- CaLa2Th(BO3)4 (space group P-1), temperature: 300: r²SCAN largest principal value of the lattice thermal conductivity tensor at 300 K calculated with the r²SCAN functional 1.87 W/m-K, average lattice thermal conductivity κ$_{L}$ at 300 K without isotope scattering (Boltzmann transport equation, r2SCAN) 1.96 W/m-K, four-phonon contribution to the total scattering rate of heat-carrying phonons at 300 K (BTE, r2SCAN) 14.4 %, mean free path above which phonons carry half of the heat at 300 K (Boltzmann transport, r²SCAN) 17.8 nm, aa component of the lattice thermal conductivity tensor at 300 K (BTE with r2SCAN force constants) 1.78 W/m-K, lattice thermal conductivity along the b axis at 300 K (BTE, r2SCAN) 1.75 W/m-K